Zn3In2Te6 in R3, conduction electrons by HSE06+SOC -> thermopower S with 1e+18 carriers/cm³ at 900 K -484 μV K⁻¹, thermopower S with 1e+19 carriers/cm³ at 900 K -303 μV K⁻¹, thermopower S with 1e+20 carriers/cm³ at 900 K -194 μV K⁻¹, thermopower S with 1e+21 carriers/cm³ at 900 K -103 μV K⁻¹
hexagonal TaS2(0001)/tetragonal NiSi3P4(101) interface by r2SCAN+rVV10 with HSE06 band edges (remark: this method failed a lab check: a barrier's change between two metals on one substrate) -> n-type Schottky barrier height 0.566 eV, p-type Schottky barrier height 0.346 eV